{"compound": "trigonal gallium germanium telluride", "space_group": "P3̄m1, No. 164", "method": "r²SCAN+rVV10", "total spin moment [μB per formula unit]": 0.00}
{"compound": "cubic Ho₂PtRu", "space_group": "Fm3̄m, No. 225", "method": "DFT (r2SCAN)", "remark": "4f moments left out", "total spin moment per formula unit [μB]": 0.00}
{"compound": "orthorhombic Fe₂Ni₃", "space_group": "Immm, No. 71", "method": "DFT-PBE", "remark": "another spin order may be lower", "magnetic moment per formula unit [μB]": 7.23}
{"compound": "orthorhombic La₂NiSi", "space_group": "Amm2, No. 38", "method": "DFT (r2SCAN)", "total spin moment [μB per formula unit]": 0.00}
{"compound": "orthorhombic GeO₄V", "space_group": "Cmmm, No. 65", "method": "r²SCAN+U", "total magnetic moment [μB per formula unit]": 0.00}
{"compound": "Zn8B12O25", "space_group": "P-43m", "method": "DFT-PBEsol", "total spin moment [μB/formula unit]": 0.00}
{"compound": "Zn2CrNi3O8", "space_group": "R-3m", "method": "DFT (r2SCAN)", "remark": "another spin order may be lower", "magnetic moment per formula unit [μB]": 6.01}
{"compound": "cubic HfInPd₂", "space_group": "Fm3̄m, No. 225", "method": "DFT (r2SCAN)", "total magnetic moment [μB per formula unit]": 0.00}
{"compound": "B1 magnesium selenide", "method": "DFT (r2SCAN)", "total spin moment [μB per formula unit]": 0.00}
{"compound": "rhombohedral InO₃Sc", "space_group": "R3c, No. 161", "method": "DFT (r2SCAN)", "magnetic moment per formula unit [μB]": 0.00}
{"compound": "gamma-barium pentafluoroaluminate", "method": "DFT (r2SCAN)", "total magnetic moment [μB per formula unit]": 0.00}
{"compound": "K2Na2Bi2Si2O7(CO3)2", "space_group": "C2", "method": "r²SCANh", "net magnetic moment [μB per formula unit]": 0.00}
{"compound": "tetragonal In₃Zr", "space_group": "I4/mmm, No. 139", "method": "DFT (r2SCAN)", "net magnetic moment [μB/formula unit]": 0.00}
{"compound": "Tl3LaO6", "space_group": "Ia-3", "method": "DFT (r2SCAN)", "magnetic moment per formula unit [μB]": 0.00}
{"compound": "rhombohedral Li₄P₂Sr", "space_group": "R3̄m, No. 166", "method": "hybrid DFT (HSE06)", "total magnetic moment [μB/formula unit]": 0.00}
{"compound": "LaAl3O6", "space_group": "C2/c", "method": "r²SCAN+rVV10", "magnetic moment [μB/formula unit]": 0.00}